Computed values

Calculations on Ge1 In2 Mg1 N4 (Pc) with r2SCAN yield a magnetic moment per formula unit of 0.00 μB.
With r2SCAN+U+rVV10, we obtain for Cl3 I4 Te1 V3 (Cm) a magnetic moment per formula unit of 6.00 μB.
With r2SCAN, we obtain for gallium orthophosphate (GaPO₄) (P6₂22) a magnetic moment per formula unit of 0.00 μB.
With mBJ, we obtain for Cd1 F6 Ni1 Rb2 (Fm3̄m) (remark: not the ground state) a magnetic moment per formula unit of 2.0 μB.
Calculations on phosphorus(III) chloride (PCl₃) (Pnma) with r2SCAN+rVV10 yield a magnetic moment per formula unit of 0.00 μB.
With r2SCAN, we obtain for Na2 O4 Rb1 V1 (I4̄2m) a magnetic moment per formula unit of 0.00 μB.
With PBE, we obtain for Zr2Cr3Ru (P63/mmc) a magnetic moment per formula unit of 0.00 μB.
Calculations on Co1 Cr1 Fe1 Ga1 (F4̄3m) with r2SCAN (remark: doubtful) yield a magnetic moment per formula unit of 2.00 μB.
Calculations on Cs5 Gd1 O4 (Pbca) with r2SCAN (remark: the magnetic order is undecided) yield a magnetic moment per formula unit of 7.0 μB.
Calculations on Ag1 Ba1 F1 S1 (P4/nmm) with r2SCAN yield a magnetic moment per formula unit of 0.00 μB.
Calculations on Ca4 Co3 Ir3 Pb2 (R3̄m) with vdW-DF (remark: another spin order may be lower) yield a magnetic moment per formula unit of 3.74 μB.
With r2SCAN, we obtain for Cr1 N2 Nb1 (R3̄m) (remark: another spin order may be lower) a magnetic moment per formula unit of 1.89 μB.
With r2SCAN, we obtain for Ti3Ru5B2 (P4/mbm) a magnetic moment per formula unit of 0.00 μB.
With r2SCAN, we obtain for Ca3 Ge2 P4 (P2₁/c) a magnetic moment per formula unit of 0.00 μB.
With PW91, we obtain for CaCu5-type LaCo₅ a magnetic moment per formula unit of 7.03 μB.
Calculations on Ag1 As2 Mn1 Sr1 (I4̄m2) with PBEsol (remark: another spin order may be lower) yield a magnetic moment per formula unit of 3.95 μB.
With r2SCAN+rVV10, we obtain for RuICl7 (C2) (remark: the magnetic order is undecided) a magnetic moment per formula unit of 0.00 μB.
With PBE, we obtain for Ca2 I1 K1 O6 (P3̄1m) a magnetic moment per formula unit of 0.00 μB.
Calculations on Ca1 In2 La5 (I4/mmm) with r2SCAN (remark: the magnetic order is undecided) yield a magnetic moment per formula unit of 0.00 μB.
With r2SCAN, we obtain for Fe1 Se4 Ta4 Te4 (F4̄3m) (remark: not the ground state) a magnetic moment per formula unit of 4.09 μB.
Calculations on EuC6 (P63/mmc) with r2SCAN yield a magnetic moment per formula unit of 0.00 μB.
With r2SCAN, we obtain for Ga1 In1 Mg5 (C2/m) a magnetic moment per formula unit of 0.00 μB.
Calculations on C1 Fe3 Mo3 (Fd3̄m) with PBE yield a magnetic moment per formula unit of 0.54 μB.
Calculations on P2S5 (C2) with r2SCAN+rVV10 yield a magnetic moment per formula unit of 0.00 μB.
With r2SCAN+rVV10, we obtain for Br4 Co1 Ir1 Se2 (Fdd2) a magnetic moment per formula unit of 0.00 μB.
Calculations on As2 Se3 V3 (Pm) with r2SCAN+rVV10 (remark: the magnetic order is undecided) yield a magnetic moment per formula unit of 0.26 μB.
Calculations on Cr4 O5 S1 (P321) with r2SCAN+U yield a magnetic moment per formula unit of 0.00 μB.
With PBEsol, we obtain for CoRu2Cu (P-6m2) (remark: another spin order may be lower) a magnetic moment per formula unit of 1.30 μB.
With SCAN, we obtain for Mn1 Rh2 Sc1 (P4/mmm) a magnetic moment per formula unit of 4.41 μB.
Calculations on B2 MnAu (Pm-3m) with PBEsol+SOC yield a magnetic moment per formula unit of 0.00 μB.
With r2SCAN, we obtain for Ba1 Hg2 K1 Sn2 (P6̄m2) a magnetic moment per formula unit of 0.00 μB.
With TPSS, we obtain for Cr2 Se2 Te1 (R3m) (remark: another spin order may be lower) a magnetic moment per formula unit of 6.0 μB.